- rubidium strontium uranium sulfide Rb2SrUS4 in P2/m, #10: r²SCAN+rVV10 U magnetic moment 1.92 Bohr magnetons
- Cl5 O2 Pu2 in Cmmm, #65: r²SCAN+U Pu magnetic moment 3.17 Bohr magnetons, O magnetic moment -0.22 Bohr magnetons
- TiV3O9 in Cc: r²SCAN+U Ti magnetic moment 0.04 Bohr magnetons
- kroehnkite Na2Cu(SO4)2·2H2O: r²SCAN+U Cu magnetic moment 0.76 Bohr magnetons
- Rb4NpI7 in C2/m: r²SCAN+U Np magnetic moment 3.85 Bohr magnetons
- cerium hafnium iron hydride CeHfFe2H6 in R-3m, #166: DFT (r2SCAN) Ce magnetic moment 0.90 Bohr magnetons
- Cl2 F2 Na2 Ni1 in C2/m, #12: r²SCAN+U Ni magnetic moment 1.67 Bohr magnetons, Cl magnetic moment 0.07 Bohr magnetons, F magnetic moment 0.03 Bohr magnetons
- silver copper fluoride AgCuF5 in C2/m, #12: r²SCAN+U+rVV10 Ag magnetic moment -0.47 Bohr magnetons
- Ba2HfRuO6 in Fm-3m: DFT (r2SCAN) Ru magnetic moment 1.13 Bohr magnetons, O magnetic moment 0.09 Bohr magnetons
- sodium strontium molybdenum oxide NaSr3MoO6 in C2/c, #15: r²SCAN+U Mo magnetic moment 0.53 Bohr magnetons
- ScZr2In3 in Cmmm: DFT (r2SCAN) Sc magnetic moment 0.44 Bohr magnetons
- calcium magnesium ruthenium oxide Ca2MgRuO6 in P21/c, #14: DFT (r2SCAN) Ru magnetic moment 1.09 Bohr magnetons